DFT results

Task: estimate the PBE+D3(BJ) result for monoclinic Ta3Nb3Br16 (No. 8).
Answer: unit-cell volume (44 atoms) 1108 Å³

Task: estimate the vdW-DF3-opt2 result for tetragonal K2Ce(PO4)2 (No. 141).
Answer: unit-cell volume (52 atoms) 836.2 Å³

Task: estimate the HSE06 result for tetragonal Rh2PdZn3 (No. 123).
Answer: unit-cell volume 81.76 Å³ and number of formula units Z 1

Task: estimate the GGA-PBEsol result for hexagonal TaRuN2 (No. 174).
Answer: unit-cell volume (Z = 3) 129.7 Å³ and volume per atom 10.81 Å³

Q: What does r²SCAN give for SrCa3Ni4C4 (I-42m)?
A: The unit-cell volume is 390.1 Å³ and the number of atoms in the cell is 24.

Q: What does MACE-MPA-0+D3(BJ) (machine-learned potential) give for tetragonal Ga4AlN5 (No. 119)?
A: The unit-cell volume (20 atoms) is 224.2 Å³.

Task: estimate the r²SCAN result for Ba6Bi2SbBr3 (C2/m).
Answer: unit-cell volume (Z = 2) 1041 Å³

Task: estimate the GGA-PBE result for orthorhombic Ru2PAs (No. 26).
Answer: unit-cell volume (8 atoms) 117.8 Å³

Q: What does r²SCAN give for tetragonal ThNCl (thorium nitride chloride) (No. 129)?
A: The unit-cell volume (6 atoms) is 117.2 Å³.

Q: What does SOGGA give for hexagonal TiPdGe (No. 189)?
A: The unit-cell volume is 136.0 Å³, the number of atoms in the cell is 9 and the volume per atom is 15.11 Å³.

Task: estimate the LDA result for anatase (titanium dioxide).
Answer: unit-cell volume (Z = 4) 132.9 Å³ and volume per atom 11.08 Å³

Task: estimate the GGA-PBEsol result for orthorhombic La3Ni2 (No. 69).
Answer: unit-cell volume 483.4 Å³ and number of atoms in the cell 20

Q: What does r²SCAN give for orthorhombic Mg2Cd2TeSe3 (No. 42)?
A: The unit-cell volume is 932.6 Å³, the number of atoms in the cell is 32 and the volume per atom is 29.14 Å³.

Task: estimate the r²SCAN result for orthorhombic V4PtGa (No. 36).
Answer: unit-cell volume 329.3 Å³ and number of formula units Z 4

Q: What does PET-MAD-S 1.6 (machine-learned potential) give for Pb2ZnSn2Te5 (P4mm)?
A: The unit-cell volume (Z = 1) is 312.4 Å³.

Q: What does GGA-PBEsol give for RuNiGe4 (R-3m)?
A: The unit-cell volume (hexagonal axes, Z = 3) is 286.6 Å³.

Task: estimate the LDA result for NaCl-type plutonium monobismuthide (remark: not the ground state).
Answer: unit-cell volume (8 atoms) 242.1 Å³ and volume per atom 30.27 Å³

Q: What does vdW-DF-cx give for InP (P-6m2)?
A: The unit-cell volume (Z = 1) is 43.68 Å³ and the volume per atom is 21.84 Å³.

Task: estimate the r2SCAN+rVV10 result for rock-salt praseodymium phosphide.
Answer: unit-cell volume 209.9 Å³ and number of atoms in the cell 8

Q: What does r2SCAN+D3(BJ) give for ScAgP2Se6 (P-31c)?
A: The unit-cell volume (20 atoms) is 483.2 Å³ and the volume per atom is 24.16 Å³.

Q: What does r²SCAN give for monoclinic CsSnIF2 (No. 8)?
A: The unit-cell volume is 319.2 Å³ and the number of atoms in the cell is 10.

Task: estimate the GGA-PBEsol result for cubic SiSe2 (silicon diselenide) (No. 205).
Answer: unit-cell volume (Z = 4) 229.6 Å³

Q: What does HSEsol give for Tl3InCl6 (R-3)?
A: The unit-cell volume (hexagonal axes) is 935.4 Å³, the number of formula units Z is 3 and the volume per atom is 31.18 Å³.

Q: What does r2SCAN+U give for GaMo7Si15AsO48 (P1)?
A: The unit-cell volume is 855.4 Å³ and the number of atoms in the cell is 72.